Calculated properties

| formula | symmetry | method | result |
|---|---|---|---|
| CaZnSi$_{2}$O$_{6}$ clinopyroxene | - | r2SCAN | rms displacement at 298 K (Ca, a) 0.104 Å; rms displacement at 298 K (Ca, b) 0.078 Å; rms displacement at 298 K (Ca, c) 0.086 Å; rms displacement at 298 K (Zn, a) 0.081 Å; rms displacement at 298 K (Zn, b) 0.080 Å; rms displacement at 298 K (Zn, c) 0.072 Å |
| RbO$_{2}$H$_{2}$F | P$\bar{4}$2$_{1}$m, tetragonal | r2SCAN | rms displacement at 298 K (F, c) 0.169 Å; rms displacement at 298 K (F, perpendicular to c) 0.185 Å |
| Sr$_{5}$Nb$_{4}$O$_{15}$ | P$\bar{3}$c1, trigonal | r2SCAN | rms displacement at 298 K (Sr, c) 0.093 Å; rms displacement at 298 K (Sr, perpendicular to c) 0.086 Å; rms displacement at 298 K (Nb, c) 0.059 Å; rms displacement at 298 K (Nb, perpendicular to c) 0.061 Å; rms displacement at 298 K (O, c) 0.100 Å; rms displacement at 298 K (O, perpendicular to c) 0.094 Å |
| Ba3DyRu2O9 | P63/mmc | r2SCAN | rms displacement at 298 K (O, c) 0.095 Å; rms displacement at 298 K (O, perpendicular to c) 0.098 Å |
| CaAgBi | P6$_{3}$mc, hexagonal | r2SCAN+rVV10 | rms displacement at 298 K (Ca, c) 0.108 Å; rms displacement at 298 K (Ca, perpendicular to c) 0.116 Å; rms displacement at 298 K (Ag, c) 0.152 Å; rms displacement at 298 K (Ag, perpendicular to c) 0.117 Å; rms displacement at 298 K (Bi, c) 0.100 Å; rms displacement at 298 K (Bi, perpendicular to c) 0.096 Å |
| BaSr$_{2}$AlO$_{4}$F | I4/mcm, tetragonal | r2SCAN | rms displacement at 298 K (Ba, c) 0.074 Å; rms displacement at 298 K (Ba, perpendicular to c) 0.085 Å; rms displacement at 298 K (Sr, c) 0.077 Å; rms displacement at 298 K (Sr, perpendicular to c) 0.072 Å; rms displacement at 298 K (Al, c) 0.059 Å; rms displacement at 298 K (Al, perpendicular to c) 0.069 Å |
| AgHg$_{3}$SbO$_{6}$ | R$\bar{3}$c, rhombohedral | r2SCAN | rms displacement at 298 K (O, c) 0.129 Å; rms displacement at 298 K (O, perpendicular to c) 0.113 Å |
| BiAlIrO$_{6}$ | P$\bar{3}$1c, trigonal | r2SCAN | rms displacement at 298 K (Bi, c) 0.078 Å; rms displacement at 298 K (Bi, perpendicular to c) 0.079 Å; rms displacement at 298 K (Al, c) 0.080 Å; rms displacement at 298 K (Al, perpendicular to c) 0.063 Å; rms displacement at 298 K (Ir, c) 0.070 Å; rms displacement at 298 K (Ir, perpendicular to c) 0.052 Å |
| LiTmSiO$_{4}$ | Pnma, orthorhombic | r2SCAN | rms displacement at 298 K (Si, a) 0.066 Å; rms displacement at 298 K (Si, b) 0.072 Å; rms displacement at 298 K (Si, c) 0.066 Å; rms displacement at 298 K (O, a) 0.086 Å; rms displacement at 298 K (O, b) 0.092 Å; rms displacement at 298 K (O, c) 0.084 Å |
| Cs$_{2}$Zn$_{3}$O$_{4}$ | Ibam, orthorhombic | r2SCAN | rms displacement at 298 K (Cs, a) 0.141 Å; rms displacement at 298 K (Cs, b) 0.137 Å; rms displacement at 298 K (Cs, c) 0.136 Å; rms displacement at 298 K (Zn, a) 0.090 Å; rms displacement at 298 K (Zn, b) 0.099 Å; rms displacement at 298 K (Zn, c) 0.109 Å |
| Dy$_{2}$TiO$_{5}$ | Pnma, orthorhombic | r2SCAN | rms displacement at 298 K (O, a) 0.079 Å; rms displacement at 298 K (O, b) 0.072 Å; rms displacement at 298 K (O, c) 0.080 Å |
| AgHgSI | P212121 | r2SCAN+rVV10 | rms displacement at 298 K (S, a) 0.151 Å; rms displacement at 298 K (S, b) 0.182 Å; rms displacement at 298 K (S, c) 0.179 Å; rms displacement at 298 K (I, a) 0.174 Å; rms displacement at 298 K (I, b) 0.167 Å; rms displacement at 298 K (I, c) 0.178 Å |
| ZnC$_{4}$O$_{4}$·2H$_{2}$O | C2/c, monoclinic | r2SCAN | rms displacement at 298 K (C, a) 0.141 Å; rms displacement at 298 K (C, b) 0.148 Å; rms displacement at 298 K (C, c) 0.118 Å; rms displacement at 298 K (O, a) 0.150 Å; rms displacement at 298 K (O, b) 0.170 Å; rms displacement at 298 K (O, c) 0.142 Å |
| Ca$_{5}$SnSe$_{6}$ | C2/m, monoclinic | r2SCAN+rVV10 | rms displacement at 298 K (Se, a) 0.095 Å; rms displacement at 298 K (Se, b) 0.096 Å; rms displacement at 298 K (Se, c) 0.096 Å |
| Ba3Se4I2 | C2/c | r2SCAN+rVV10 | rms displacement at 298 K (I, a) 0.166 Å; rms displacement at 298 K (I, b) 0.134 Å; rms displacement at 298 K (I, c) 0.169 Å |
| La$_{2}$BiCuS$_{5}$ | Pnma, orthorhombic | r2SCAN | rms displacement at 298 K (La, a) 0.102 Å; rms displacement at 298 K (La, b) 0.075 Å; rms displacement at 298 K (La, c) 0.093 Å; rms displacement at 298 K (Bi, a) 0.098 Å; rms displacement at 298 K (Bi, b) 0.092 Å; rms displacement at 298 K (Bi, c) 0.103 Å |
| KFeH$_{4}$P$_{4}$O$_{14}$ | P$\bar{1}$, triclinic | r2SCAN+U+rVV10 | rms displacement at 298 K (H, a) 0.152 Å; rms displacement at 298 K (H, b) 0.171 Å; rms displacement at 298 K (H, c) 0.155 Å; rms displacement at 298 K (P, a) 0.087 Å; rms displacement at 298 K (P, b) 0.091 Å; rms displacement at 298 K (P, c) 0.089 Å |
| perovskite DyVO$_{3}$ | - | r2SCAN+U | rms displacement at 298 K (O, a) 0.071 Å; rms displacement at 298 K (O, b) 0.073 Å; rms displacement at 298 K (O, c) 0.071 Å |
| Mg$_{2}$SiO$_{4}$ | Cmc2$_{1}$, orthorhombic | r2SCAN | rms displacement at 298 K (O, a) 0.065 Å; rms displacement at 298 K (O, b) 0.063 Å; rms displacement at 298 K (O, c) 0.063 Å |
| BiZn$_{2}$O$_{2}$(PO$_{4}$) | Pnma, orthorhombic | r2SCAN | rms displacement at 298 K (Bi, a) 0.077 Å; rms displacement at 298 K (Bi, b) 0.081 Å; rms displacement at 298 K (Bi, c) 0.082 Å; rms displacement at 298 K (Zn, a) 0.091 Å; rms displacement at 298 K (Zn, b) 0.086 Å; rms displacement at 298 K (Zn, c) 0.076 Å |
| LaCrO3 | Pnma | r2SCAN+U | rms displacement at 298 K (La, a) 0.070 Å; rms displacement at 298 K (La, b) 0.067 Å; rms displacement at 298 K (La, c) 0.067 Å; rms displacement at 298 K (Cr, a) 0.053 Å; rms displacement at 298 K (Cr, b) 0.053 Å; rms displacement at 298 K (Cr, c) 0.052 Å |
| AgIn3As2S2 | P-4m2 | r2SCAN+rVV10 | rms displacement at 298 K (S, c) 0.121 Å; rms displacement at 298 K (S, perpendicular to c) 0.130 Å |
| CdZnSe$_{2}$ | I$\bar{4}$2d, tetragonal | r2SCAN+rVV10 | rms displacement at 298 K (Cd, c) 0.137 Å; rms displacement at 298 K (Cd, perpendicular to c) 0.131 Å; rms displacement at 298 K (Zn, c) 0.120 Å; rms displacement at 298 K (Zn, perpendicular to c) 0.123 Å; rms displacement at 298 K (Se, c) 0.111 Å; rms displacement at 298 K (Se, perpendicular to c) 0.110 Å |
| MoCoB | Pnma, orthorhombic | r2SCAN | rms displacement at 298 K (Mo, a) 0.046 Å; rms displacement at 298 K (Mo, b) 0.051 Å; rms displacement at 298 K (Mo, c) 0.046 Å; rms displacement at 298 K (Co, a) 0.050 Å; rms displacement at 298 K (Co, b) 0.052 Å; rms displacement at 298 K (Co, c) 0.052 Å |